Simulation summary

| Crystal | Space group | Case | Method | Mobility of holes at 600 K by AMSET [cm²/(V s)] | Seebeck coefficient with 10¹⁹ holes per cm³ at 600 K by AMSET [μV/K] | Peak power factor with holes at 600 K by AMSET [μW/(cm K²)] |
|---|---|---|---|---|---|---|
| CaPb3Te4 | Cmmm | temperature: 600, carriers: holes, doping: 19 | AMSET, without screening, in r2SCAN with spin-orbit coupling | 38 | 276 | 9.8 |